Crystal  Space group  Method  Bulk modulus [GPa]
Pt4Si7  Fd-3m  GGA-PBEsol  161
rhombohedral Zr$_6$BI$_{12}$  R-3, #148  r2SCAN+rVV10  22
orthorhombic MgAg$_2$Au$_3$  Cmmm, #65  r²SCAN  116
wurtzite magnesium telluride  -  r2SCAN+rVV10  38